LiInSi2Se6 (Cc) by r2SCAN+rVV10 => cell volume 1051 Å³, number of atoms in the cell 40
TiNbGe2 (Pmm2) by PET-OMat-S (machine-learned potential) (remark: doubtful: it relaxed to a cell whose proportions differ from the given one's by over 8%) => unit cell volume (4 atoms) 66.96 Å³, volume per atom 16.74 Å³
ordered Cu6In0.5Ga0.5Sn (P-6m2) by MACE-MPA-0 (machine-learned potential) => unit cell volume (16 atoms) 224.1 Å³
SrZn2 (Imma) by DFT-PBEsol => volume of the unit cell 270.1 Å³, number of formula units Z 4, volume per atom 22.51 Å³
MgHg4Zn2Te7 (Imm2) by DFT-r2SCAN => conventional cell volume (28 atoms) 929.1 Å³, volume per atom 33.18 Å³
UReB4 (Pbam) by r2SCAN+rVV10 => volume of the conventional unit cell 246.2 Å³, number of atoms in the cell 24
Ba2SnTiO6 (P4/mmm) by DFT-PBEsol => unit cell volume (Z = 1) 134.0 Å³
chalcopyrite CuInSe2 (I-42d) by SevenNet-0 (machine-learned potential) => unit cell volume 406.9 Å³, number of atoms in the cell 16
stannite Cu2HgSnSe4 (I-42m) by DFT-r2SCAN => volume of the conventional unit cell 395.4 Å³, number of atoms in the cell 16, volume per atom 24.71 Å³
ordered ZrS1.25Se0.75 (P3m1) by PBE+D3(BJ) => cell volume 271.4 Å³, number of atoms in the cell 12, volume per atom 22.61 Å³
PbSn3Se4 (Cmmm) by DFT-r2SCAN => volume of the unit cell 444.5 Å³, number of atoms in the cell 16
TiNbRu2 (P4/mmm) by MACE-MPA-0 (machine-learned potential) => unit-cell volume (Z = 1) 61.07 Å³, volume per atom 15.27 Å³
MnTiN (P4/nmm) by DFT-r2SCAN => unit cell volume (6 atoms) 66.78 Å³
CaAg3Al2 (P6/mmm) by DFT-r2SCAN => cell volume (Z = 1) 118.1 Å³, volume per atom 19.69 Å³
ordered CaHg0.5Cd0.5S2 (I-42m) by r2SCAN+rVV10 => conventional cell volume (16 atoms) 446.4 Å³
K8OF3 (R-3m) by r2SCAN+rVV10 => unit cell volume (hexagonal axes, 36 atoms) 1143 Å³